With r2SCAN meta-GGA, we obtain for cubic SnO (Fm-3, No. 202) a unit cell volume of 3247 Å³ and a number of formula units Z of 48. Calculations on cubic BeAlB (F-43m, No. 216) with GGA-PBEsol yield a unit-cell volume of 120.7 Å³ and a number of formula units Z of 4. With EAM (force field), we obtain for θ-Al2Cu (I4/mcm) a unit cell volume of 176.7 Å³ and a number of atoms in the cell of 12. With PET-MAD-S 1.6 (machine-learned potential), we obtain for orthorhombic Ga3Al2N2Sb3 (Imm2, No. 44) a conventional cell volume (Z = 2) of 405.1 Å³. With DFT-LDA, we obtain for zinc-blende BN a volume of the unit cell of 45.90 Å³ and a number of formula units Z of 4. Calculations on NpIr2 (Fd-3m) with DFT-LDA yield a conventional cell volume of 405.7 Å³ and a number of formula units Z of 8. With HSE06 hybrid DFT, we obtain for hexagonal BeGe4O9 (P63, No. 173) a volume of the conventional unit cell of 242.2 Å³ and a number of formula units Z of 2. Calculations on orthorhombic HfMoN2 (Pnma, No. 62) with r2SCAN meta-GGA yield a unit cell volume of 173.4 Å³, a number of atoms in the cell of 16 and a volume per atom of 10.84 Å³. Calculations on monoclinic CsLiAgCl2I (P21, No. 4) with r2SCAN meta-GGA yield a unit-cell volume of 394.0 Å³ and a number of formula units Z of 2. With r2SCAN meta-GGA, we obtain for alpha-Ta2C a unit cell volume (3 atoms) of 41.53 Å³. Calculations on BaTl2 (P63/mmc) with r2SCAN meta-GGA yield a unit cell volume (Z = 2) of 207.7 Å³. Calculations on rhombohedral LiSr3RuO6 (R-3c, No. 167) with r2SCAN meta-GGA yield a cell volume V (hexagonal axes) of 893.0 Å³, a number of formula units Z of 6 and a volume per atom of 13.53 Å³. With vdW-DF-cx, we obtain for BeTe (F-43m) a volume of the conventional unit cell (Z = 4) of 179.4 Å³. Calculations on lambda-Ta2O5 (Pbam) with r2SCANh yield a conventional cell volume of 171.4 Å³, a number of formula units Z of 2 and a volume per atom of 12.24 Å³. With HSE06 hybrid DFT, we obtain for monoclinic Sc3BiAs4O16 (P2, No. 3) a conventional cell volume of 270.7 Å³ and a number of atoms in the cell of 24. Calculations on tetragonal HfGaSn2 (I4/mmm, No. 139) with PET-OMAD-S (machine-learned potential) yield a cell volume of 165.9 Å³ and a number of atoms in the cell of 8. Calculations on rock-salt InN (Fm-3m) with r2SCAN+rVV10 yield a volume of the conventional unit cell of 100.0 Å³ and a number of atoms in the cell of 8. Calculations on tetragonal FePdCu2 (P4mm, No. 99) with HSE06 hybrid DFT yield a unit-cell volume (4 atoms) of 52.88 Å³. Calculations on rhombohedral ordered Hf0.5Ti0.5O2 (R-3m, No. 166) with LAK yield a cell volume V (hexagonal axes) of 183.1 Å³ and a number of atoms in the cell of 18. With GGA-PBE, we obtain for tetragonal Nb4VN5 (I4/mmm, No. 139) a unit cell volume of 209.7 Å³ and a number of formula units Z of 2. With r2SCAN meta-GGA, we obtain for orthorhombic CaPdSn (Pnma, No. 62) a cell volume V of 271.9 Å³, a number of formula units Z of 4 and a volume per atom of 22.66 Å³. Calculations on rhombohedral MgZnTe2 (R3m, No. 160) with r2SCAN meta-GGA yield a cell volume (hexagonal axes) of 373.2 Å³ and a number of formula units Z of 3. With r2SCAN meta-GGA, we obtain for monoclinic Cu3AgCd2Si2Te8 (C2, No. 5) a cell volume of 923.0 Å³, a number of formula units Z of 2 and a volume per atom of 28.84 Å³. With r2SCAN meta-GGA, we obtain for tetragonal RbH2PO4 (I-42d, No. 122) a cell volume of 415.7 Å³ and a number of formula units Z of 4.